Simulation summary

Fr3KH4 [Cmmm] was studied in r2SCAN + SOC, where its spin splitting ΔE<sub>VB</sub> equals 0.00 meV, its valence-band spin-splitting coefficient α equals 0.00 eV Å, its spin splitting Δ<sub>CB</sub> equals 0.00 meV and its spin-splitting strength α in the conduction band equals 0.00 eV Å. Within r2SCAN with HSE06 band edges, a F<sub>i</sub> center in lithium hexafluorohafnate [P-31m, trigonal] is found to have a trap depth E<sub>c</sub> − E<sub>t</sub> (+2/+1) of 9.76 eV, a trap level E<sub>t</sub> − E<sub>v</sub> (+1/0) of 1.50 eV, a trap depth E<sub>c</sub> − E<sub>t</sub> (+1/0) of 8.40 eV, a trap level E<sub>t</sub> − E<sub>v</sub> (0/-1) of 2.81 eV and a trap depth E<sub>c</sub> − E<sub>t</sub> (0/-1) of 7.09 eV.